{"compound": "CaYRh₂", "space_group": "P4/mmm", "method": "PET-OMat-S (machine-learned potential)", "unit cell volume [Å³]": 81.05, "number of formula units Z": 1, "volume per atom [Å³]": 20.26}
{"compound": "Heusler FeCo₂In", "method": "DFT (PBE)", "unit cell volume [Å³]": 213.7, "number of formula units Z": 4}